BiSn2Ag (space group Cmcm, no. 63) by DFT (PBEsol) -> conventional cell volume 400.1 Å³, number of atoms in the cell 16
TaSiCSn (space group P3m1) by MACE-MPA-0 (machine-learned potential) -> conventional cell volume (Z = 3) 201.7 Å³, volume per atom 16.81 Å³
Nb2CsHO5 (space group P2, no. 3) by DFT (r2SCAN) -> conventional cell volume 657.9 Å³, number of atoms in the cell 45, volume per atom 14.62 Å³
Fe5O3F7 (space group C2, no. 5) by r²SCAN+U -> conventional cell volume 688.2 Å³, number of formula units Z 4, volume per atom 11.47 Å³
InAg3La3 (space group P-1, no. 2) by DFT (r2SCAN) -> conventional cell volume (Z = 2) 393.9 Å³
Cd2SeTe (space group P4/mmm, no. 123) by DFT (PBEsol) -> conventional cell volume 98.24 Å³, number of formula units Z 1
Sc2AlInN4 (space group Pmmm) by DFT (PBE) -> conventional cell volume (8 atoms) 90.33 Å³, volume per atom 11.29 Å³
CoPt3Ge4 (space group Pm, no. 6) by DFT (PBEsol) -> conventional cell volume 121.9 Å³, number of atoms in the cell 8
PdZnP2O7 (space group Imma, no. 74) by DFT (r2SCAN) -> conventional cell volume 484.4 Å³, number of atoms in the cell 44, volume per atom 11.01 Å³
InGa3AsBi3 (space group Amm2, no. 38) by AM05 -> conventional cell volume 504.3 Å³, number of atoms in the cell 16
Co2TaB2 (space group C2/m, no. 12) by DFT (r2SCAN) -> conventional cell volume 194.2 Å³, number of formula units Z 4
Cs2CaCl4 (space group Pbam) by r²SCAN+rVV10 -> conventional cell volume 485.1 Å³, number of atoms in the cell 14, volume per atom 34.65 Å³
Ge2S3Se (space group P3m1) by rVV10 -> conventional cell volume 125.8 Å³, number of atoms in the cell 6
4H diamond (carbon) (space group P63/mmc, no. 194) by DFT (PBE) -> conventional cell volume (8 atoms) 45.46 Å³
Pd15UY4 (space group P4/mmm, no. 123) by DFT (r2SCAN) -> conventional cell volume 344.8 Å³, number of formula units Z 1
MoCu3Se4 (space group P-43m) by PET-OMat-S (machine-learned potential) -> conventional cell volume 175.8 Å³, number of atoms in the cell 8
Pt2RhHf2MgSb3 (space group P3m1, no. 156) by DFT (r2SCAN) -> conventional cell volume 188.7 Å³, number of atoms in the cell 9
hexagonal La2O2S (space group P-3m1) by r²SCAN+rVV10 -> conventional cell volume (Z = 1) 98.30 Å³, volume per atom 19.66 Å³
BiNaKRb (space group F-43m, no. 216) by DFT (PBEsol) -> conventional cell volume 569.0 Å³, number of formula units Z 4
CuSbCl4 (space group C2/m, no. 12) by r²SCAN+D3(BJ)-ATM -> conventional cell volume 298.1 Å³, number of atoms in the cell 12
copper(II) chromate (CuCrO4) (space group C2/c, no. 15) by r²SCAN+U -> conventional cell volume 347.3 Å³, number of formula units Z 4, volume per atom 14.47 Å³
WMnYRbO6 (space group P21, no. 4) by r²SCAN+U -> conventional cell volume (20 atoms) 283.2 Å³
BeTbSi2 (space group Cmcm, no. 63) by DFT (PBE) -> conventional cell volume 263.7 Å³, number of atoms in the cell 16
barium platinate (BaPtO3) (space group Cmcm, no. 63) by DFT (PBEsol) -> conventional cell volume 269.1 Å³, number of atoms in the cell 20, volume per atom 13.45 Å³
Zn3Hg2MgTe6 (space group P3m1, no. 156) by r²SCANh -> conventional cell volume (12 atoms) 378.4 Å³
Zn3Ni2IrZr3 (space group P-62m, no. 189) by DFT (PBEsol) -> conventional cell volume 139.9 Å³, number of atoms in the cell 9, volume per atom 15.54 Å³
InBi2Se4Cl (space group C2/m, no. 12) by DFT (r2SCAN) (remark: doubtful: it relaxed to a cell whose proportions differ from the given one's by over 8%) -> conventional cell volume (16 atoms) 444.9 Å³
Co2MnAl (space group Fm-3m) by DFT (r2SCAN) -> conventional cell volume (Z = 4) 181.1 Å³
Bi8K3 (space group P-4m2, no. 115) by DFT (r2SCAN) -> conventional cell volume 421.4 Å³, number of formula units Z 1, volume per atom 38.31 Å³
PdNiK2F6 (space group Fm-3m, no. 225) by DFT (PBE) -> conventional cell volume (40 atoms) 587.6 Å³, volume per atom 14.69 Å³
Sn2La (space group Cmmm, no. 65) by DFT (r2SCAN) -> conventional cell volume 357.2 Å³, number of atoms in the cell 12
PtNi6 (space group R-3) by DFT (PBEsol) -> conventional cell volume (hexagonal axes, Z = 3) 233.9 Å³, volume per atom 11.14 Å³